r2SCAN-L gives a (110) film of Co2ZnSi (film thickness ~11 Å, plane indexed on the ordered lattice, Ir replacing the outermost Co atoms) an electronic DOS in a window of about ±0.2 eV centered on the Fermi energy of 0.537 states/eV per atom. DFT (r2SCAN) gives a (100)-oriented ZrTiAs surface (I4/mmm) (t_film = 3.7 Å) an electronic DOS in a window of about ±0.2 eV centered on the Fermi energy of 1.414 states/eV per atom. r2SCAN+D4 gives Zn3Al (C2/m) an electronic DOS in a window of about ±0.2 eV centered on the Fermi energy of 0.264 states/eV per atom and a ⟨vF⟩ of 14.05 10⁵ m/s. DFT (r2SCAN) predicts that La2Ni4ZnGa3 (P-4m2) (+1.2% uniaxial strain parallel to [110]) has an electronic DOS in a window of about ±0.2 eV centered on the Fermi energy of 0.769 states/eV per atom and a longitudinal stress in uniaxial tension (+) or compression (−) of -0.074 GPa. DFT-LDA predicts that Pt7Cu (Fm-3m) (remark: doubtful) has an electronic DOS in a window of about ±0.2 eV centered on the Fermi energy of 1.300 states/eV per atom. DFT (r2SCAN) gives Hf2TaAlC4 (Pmmm) an electronic DOS in a window of about ±0.2 eV centered on the Fermi energy of 0.113 states/eV per atom. AM05 gives PdAg4Sn (C2/m) an electronic DOS in a window of about ±0.2 eV centered on the Fermi energy of 0.293 states/eV per atom. DFT (PBEsol) predicts that LaIrNi (Imma) has an electronic DOS in a window of about ±0.2 eV centered on the Fermi energy of 0.678 states/eV per atom, a G_VRH of 48.99 GPa, a VRH Young's modulus of 133.0 GPa, an orientationally averaged unscreened plasma frequency of 3.486 eV, an orientation-averaged ρλ product of 14.35 10⁻¹⁶ Ω m² and a Voigt-Reuss-Hill Poisson ratio ν_VRH of 0.358. DFT (PBEsol) predicts that BaPd5 (P6/mmm) has an electronic DOS in a window of about ±0.2 eV centered on the Fermi energy of 0.937 states/eV per atom, a G_VRH of 49.36 GPa, a VRH Young's modulus of 130.5 GPa, a C11 of 165.9 GPa, a C12 of 86.46 GPa and a C13 of 96.77 GPa. OFR2 gives TiGeSi (C2/m) (same cell size and shape as MoGeSi) an electronic DOS in a window of about ±0.2 eV centered on the Fermi energy of 0.823 states/eV per atom. hybrid DFT (HSE06) predicts that Nb5Sb (Cmmm) has an electronic DOS in a window of about ±0.2 eV centered on the Fermi energy of 0.543 states/eV per atom. hybrid DFT (HSE06) gives 4H-metallic silver an electronic DOS in a window of about ±0.2 eV centered on the Fermi energy of 0.239 states/eV per atom and a ⟨vF⟩ of 14.84 10⁵ m/s.